DFT results

Task: estimate the DFT (r2SCAN) result for ordered Sr0.5Ca0.5O (I4_1/amd).
Answer: mean Bader effective charge QB of Sr 1.52 e, mean Bader effective charge QB of Ca 1.54 e and mean Bader effective charge QB of O -1.53 e

Q: What does r2SCAN+SOC give for Y2MgFe (P4/mmm)?
A: The orbital moment of Y for c-axis magnetisation is -0.002 μB, the orbital moment of Fe for c-axis magnetisation is 0.054 μB, the Y orbital moment for magnetization along the a axis is -0.003 μB and the Fe orbital moment for magnetization along the a axis is 0.057 μB.

Task: estimate the r2SCAN+rVV10 result for C14H15FN4O4 (P-1).
Answer: principal component of the electric field gradient at the fluorine site 28.6 ×10²¹ V/m² and asymmetry parameter of the electric field gradient at F 0.06

Q: What does r2SCAN with HSE06 band edges give for Si substituting for Ga in ZnInGaO4 (Cmcm) (in the growth limit that most favours this defect)?
A: The defect formation energy with EF halfway between the VBM and CBM is -1.36 eV.

Task: estimate the DFT (r2SCAN) result for La3Pd2Zn9 (Immm).
Answer: principal component of the electric field gradient at the palladium site 9.29 ×10²¹ V/m², asymmetry parameter of the electric field gradient at Pd 0.58, magnitude of e²qQ/h at the Pd site 148 MHz and position of the highest-frequency peak in the palladium NQR spectrum 42.0 MHz

Q: What does DFT (LDA) give for TaW6Al (R-3m)?
A: The atomic volume is 15.5 Å^3/atom.

Q: What does DFT (r2SCAN) give for Sc2SiO5 (I4_1/amd) (calculated at 600 K)?
A: The phonon thermal conductivity along the a axis is 6.1 W m-1 K-1, the phonon thermal conductivity along b is 6.1 W m-1 K-1 and the c-axis phonon thermal conductivity kph is 2.9 W m-1 K-1.

Q: What does hybrid DFT (HSE06) give for NiMn2O4 (P1)?
A: The size of the largest magnetic moment inside any manganese atomic sphere is 4.00 μB, the size of the largest magnetic moment inside any nickel atomic sphere is 1.68 μB and the size of the largest magnetic moment inside any oxygen atomic sphere is 0.11 μB.

Q: What does WC give for Sr2PdO4 (Cmmm) (remark: without LO-TO splitting)?
A: The highest optical phonon frequency at Γ is 495 cm-1.

Q: What does DFT (r2SCAN) give for Ag4Bi2O5 (Pnna)?
A: The highest polar longitudinal optical phonon frequency is 594 cm-1.

Task: estimate the r2SCAN+rVV10 result for InPO4(011) [Cmcm] on RbI(100) [Fm-3m].
Answer: shortest film–substrate distance 2.74 Å

Q: What does HSE06+SOC give for n-type carriers in V2MoO8 (Cmm2)?
A: The S (900 K, doping 1e+18 cm⁻³) is -717 μV/K, the S (900 K, doping 1e+19 cm⁻³) is -519 μV/K, the S (900 K, doping 1e+20 cm⁻³) is -323 μV/K and the S (900 K, doping 1e+21 cm⁻³) is -139 μV/K.

Q: What does DFT (r2SCAN) give for the (001) surface of EuAl3(BO3)4 (C2) (ending in O over O and Al, from the bulk band edges)?
A: The surface ionization potential (IP) is 7.27 eV.

Task: estimate the DFT (r2SCAN) result for Ba2Zn4InSn3 (P-4m2).
Answer: Ba 5p PDOS per atom integrated over occupied states 6.0, Ba 5p-band center vs. EF (occupied states) -13.77 eV, Zn 3d PDOS per atom integrated over occupied states 10, Zn 3d-band center vs. EF (occupied states) -7.52 eV, In 5s PDOS per atom integrated over occupied states 1.5 and In 5s-band center vs. EF (occupied states) -5.18 eV

Q: What does DFT (r2SCAN) give for LaYGa (Pnma)?
A: The ħω_p is 1.38 eV, the vF,rms is 2.43 ×10⁵ m/s, the ρ0λ product is 66.2 ×10⁻¹⁶ Ω m², the lowest Drude plasma frequency is 1.33 eV, the maximum plasma frequency is 1.42 eV and the electrical resistivity times electron mean free path (ρ·λ) for transport along the best axis is 60.2 ×10⁻¹⁶ Ω m².

Q: What does r2SCAN with HSE06 band edges give for a-HfO2 covered by IrRe (remark: a learned potential made the glass; doubtful)?
A: The Schottky barrier height for holes is 3.327 eV.

Task: estimate the r2SCAN+rVV10 result for P6/mmm ZrB2(0001) on P63mc AlN(0001)A.
Answer: shortest film–substrate distance 2.07 Å and interface dipole Δ -0.653 eV

Q: What does r2SCAN+SOC give for Hf2TiNi2Pd2As4 (Pm) (remark: The undoped crystal's own electrons and holes change the coefficient by 10 μV/K or more up to 10²⁰ per cm³ at 300 K, up to 10²¹ at 600 K and up to 10²¹ at 900 K, and the second set's often at heavier doping and lower temperature too. Those values, of which some even have their sign reversed, hang on the overlap, and on giving electrons and holes the same relaxation time. r2SCAN can close a real gap. HSE06 gives these bands no gap)?
A: The undoped Seebeck coefficient at 300 K is 0 μV/K, the undoped Seebeck coefficient at 600 K is 0 μV/K and the undoped Seebeck coefficient at 900 K is -3 μV/K.

Q: What does DFT (r2SCAN) give for LaNiSn (C2/m)?
A: The principal component of the electric field gradient at the lanthanum site is 5.07 ×10²¹ V/m², the asymmetry parameter of the electric field gradient at La is 0.02, the magnitude of e²qQ/h at the La site is 25.2 MHz, the position of the highest-frequency peak in the lanthanum NQR spectrum is 5.41 MHz, the principal component of the electric field gradient at the nickel site is 7.04 ×10²¹ V/m² and the asymmetry parameter of the electric field gradient at Ni is 0.46.

Q: What does DFT (r2SCAN) give for SmMgPt (P-62m)?
A: The single-crystal elastic constant C11 is 112 GPa, the single-crystal elastic constant C12 is 71.3 GPa, the single-crystal elastic constant C13 is 75.3 GPa, the single-crystal elastic constant C33 is 114 GPa and the single-crystal elastic constant C44 is 29.4 GPa.

Q: What does r2SCAN+rVV10 give for InGaP2(001) [P-4m2] [zincblende (100)] on ZnSiAs2(100) [I-42d], coincidence cell 4?
A: The shortest cross-interface distance d_min is 2.32 Å and the interface dipole Δ is 0.36 eV.

Q: What does r2SCAN shifted to the HSE06 gap give for Sm5As2O10Cl (C2/m)?
A: The zero-frequency electronic refractive index is 2.00, the optical dielectric constant is 3.98, the index of refraction n for 589 nm light is 2.04, the birefringence in the long-wavelength limit is 0.076, the Δn(589 nm) is 0.082 and the Vd is 34.

Q: What does hybrid DFT (HSE06) give for c-Na3SbS4?
A: The calculated bandgap energy is 3.11 eV.

Task: estimate the Boltzmann equation in r2SCAN+rVV10 result for HgCdTe2 (P-4m2).
Answer: r2SCAN Boltzmann-transport lattice thermal conductivity anisotropy (highest/lowest direction) at 300 K 1.11, minimum over directions of the lattice thermal conductivity κl at 300 K from r2SCAN Boltzmann transport 0.78 W m-1 K-1, r2SCAN+vdW average phonon linewidth-to-frequency ratio at 300 K 6.0 % and direction-averaged lattice contribution to the thermal conductivity at 300 K from Boltzmann transport theory at the r2SCAN level 0.84 W m-1 K-1

Q: What does DFT (r2SCAN) give for AgAuSe2 (C2/m)?
A: The density is 8.276 g/cc, the average nearest-neighbor distance ⟨dNN⟩ is 2.519 Å, the a-axis length is 8.014 Å, the unit cell dimension b is 3.720 Å, the c is 6.771 Å and the lattice angle β of the conventional cell is 113.1 °.

Q: What does DFT (r2SCAN) give for NbFe4Pt (F-43m)?
A: The Fermi-level DOS including spin-orbit effects is 0.36 per eV per atom and the binding energy per atom relative to free atoms (SOC included) is 5.17 eV/atom.

Q: What does DFT (r2SCAN) give for CoV2S4 (C2/m)?
A: The average vibrational frequency of the cobalt atoms is 136 cm-1, the average vibrational frequency of the vanadium atoms is 225 cm-1 and the average vibrational frequency of the sulfur atoms is 271 cm-1.

Task: estimate the DFT (r2SCAN) result for La2Rh4Sb3As (P-4m2).
Answer: DOS at EF 0.53 per eV per atom

Task: estimate the DFT (r2SCAN) result for Ca2Rh3Ge (R-3m).
Answer: dNN(Rh–Ge) 2.55 Å and dNN(Ca–Rh) 2.93 Å

Task: estimate the r2SCAN+rVV10 result for CsRbGeSeS2 (C2/m).
Answer: energy above hull (E_hull) 6 meV atom⁻¹, crystal binding energy relative to isolated atoms 3.53 eV/atom and density 3.63 g/cc

Task: estimate the DFT (r2SCAN) result for the (131) surface of MgZr3PdPt2In2 (Amm2) (ending in 0.5 Pd (out of PdIn) over 2 Pt).
Answer: electron work function 4.03 eV

Task: estimate the DFT (r2SCAN) result for BaSn4(PO4)6 (R-3).
Answer: modulus of hydrostatic compression 64.4 GPa